Computed values

Q: What does r2SCAN+U give for the (001) surface of wolframite-type NiMoO4 (P2/c) (ending in O over O)?
A: The energy of filled surface states above the top of the valence band is 0.12 eV and the isotropic part of the surface stress tensor (positive for tension) is -0.6 N/m.